formula & symmetry & system & method & result \\
\hline
Li4Fe3MoO8 & C222 & - & r2SCAN+U & ρ 4.71 g/cm³; energy relative to competing phases 17 meV/atom \\
orthorhombic LaGaSb2 & #20 & - & r²SCAN & ρ 6.71 g/cm³; energy relative to competing phases 65 meV/atom; cohesive energy (E_coh) 3.78 eV per atom; N(EF) 0.23 per eV per atom \\
LiCuAl2 & Cmcm & no spin & r²SCAN & ρ 3.30 g/cm³; cohesive energy (E_coh) 3.37 eV per atom; N(EF) 0.25 per eV per atom \\
orthorhombic TlHgF3 & #63 & NM calculation & r2SCAN+rVV10 & ρ 8.98 g/cm³; cohesive energy (E_coh) 2.90 eV per atom \\
trigonal Ag2BaSe2 & #164 & - & GGA-PBE & ρ 6.26 g/cm³; energy relative to competing phases -5 meV/atom; cohesive energy (E_coh) 3.33 eV per atom \\
hexagonal La2In2I & #194 & - & r2SCAN+rVV10 & ρ 6.57 g/cm³; cohesive energy (E_coh) 3.99 eV per atom; N(EF) 0.51 per eV per atom \\
cubic LiPt8Ga16 & #225 & - & r²SCAN & ρ 10.55 g/cm³; energy relative to competing phases 0 meV/atom; cohesive energy (E_coh) 4.34 eV per atom; N(EF) 0.33 per eV per atom \\
triclinic ordered K0.5Li0.5PS3 & #1 & - & r2SCAN+rVV10 & ρ 2.21 g/cm³; energy relative to competing phases 3 meV/atom; cohesive energy (E_coh) 3.54 eV per atom \\